crystal; space group; method; volume of the conventional unit cell [Å³]; number of atoms in the cell
Tc₃Ti; No. 139; r2SCAN meta-GGA; 232.3; 16